{"compound": "tetragonal Be7SiN6", "space_group": "P-4m2, no. 115", "system": "temperature: 300", "method": "Boltzmann equation in PET-MAD, on a structure that the potential relaxed and DFT didn't", "mean lattice thermal conductivity at 300 K by the Boltzmann equation in a learned potential [W/(m K)]": 28.42, "lattice thermal conductivity in its best direction at 300 K by the Boltzmann equation in a learned potential [W/(m K)]": 36.91, "lattice thermal conductivity in its worst direction at 300 K by the Boltzmann equation in a learned potential [W/(m K)]": 11.44, "ratio of the best direction's lattice thermal conductivity to the worst's at 300 K by the Boltzmann equation in a learned potential": 3.23, "mean lattice thermal conductivity with one isotope of each element at 300 K by the Boltzmann equation in a learned potential [W/(m K)]": 28.54, "mean width of the phonons, as a share of their frequency, at 300 K by the Boltzmann equation in a learned potential [%]": 1.10}
{"compound": "Ga4GeO7", "space_group": "Pmn21", "system": "temperature: 300", "method": "Boltzmann equation in PET-MAD, on a structure that the potential relaxed and DFT didn't", "mean lattice thermal conductivity at 300 K by the Boltzmann equation in a learned potential [W/(m K)]": 3.22, "lattice thermal conductivity in its best direction at 300 K by the Boltzmann equation in a learned potential [W/(m K)]": 3.46, "lattice thermal conductivity in its worst direction at 300 K by the Boltzmann equation in a learned potential [W/(m K)]": 2.83, "ratio of the best direction's lattice thermal conductivity to the worst's at 300 K by the Boltzmann equation in a learned potential": 1.22, "mean lattice thermal conductivity with one isotope of each element at 300 K by the Boltzmann equation in a learned potential [W/(m K)]": 3.23, "mean width of the phonons, as a share of their frequency, at 300 K by the Boltzmann equation in a learned potential [%]": 1.88}
{"compound": "LaVO4", "space_group": "P21/c", "system": "temperature: 300", "method": "Boltzmann equation in PET-MAD, on a structure that the potential relaxed and DFT didn't", "mean lattice thermal conductivity at 300 K by the Boltzmann equation in a learned potential [W/(m K)]": 2.05, "lattice thermal conductivity in its best direction at 300 K by the Boltzmann equation in a learned potential [W/(m K)]": 2.34, "lattice thermal conductivity in its worst direction at 300 K by the Boltzmann equation in a learned potential [W/(m K)]": 1.84, "ratio of the best direction's lattice thermal conductivity to the worst's at 300 K by the Boltzmann equation in a learned potential": 1.27, "mean lattice thermal conductivity with one isotope of each element at 300 K by the Boltzmann equation in a learned potential [W/(m K)]": 2.05, "mean width of the phonons, as a share of their frequency, at 300 K by the Boltzmann equation in a learned potential [%]": 3.23}
{"compound": "tetragonal TiGe2O6", "space_group": "P42/mnm, no. 136", "system": "temperature: 300", "method": "Boltzmann equation in PET-MAD, on a structure that the potential relaxed and DFT didn't", "mean lattice thermal conductivity at 300 K by the Boltzmann equation in a learned potential [W/(m K)]": 19.84, "lattice thermal conductivity in its best direction at 300 K by the Boltzmann equation in a learned potential [W/(m K)]": 23.95, "lattice thermal conductivity in its worst direction at 300 K by the Boltzmann equation in a learned potential [W/(m K)]": 17.79, "ratio of the best direction's lattice thermal conductivity to the worst's at 300 K by the Boltzmann equation in a learned potential": 1.35, "mean lattice thermal conductivity with one isotope of each element at 300 K by the Boltzmann equation in a learned potential [W/(m K)]": 20.27, "mean width of the phonons, as a share of their frequency, at 300 K by the Boltzmann equation in a learned potential [%]": 1.50}